{"formula": "Ga4P2SbAs", "sg": "#6", "xc": "HSE03", "remark": "doubtful: it includes the strain energy of another functional's geometry", "E_mix (ref. Ga2PSb and Ga2PAs, both Pmc21) [meV atom⁻¹]": 15.04}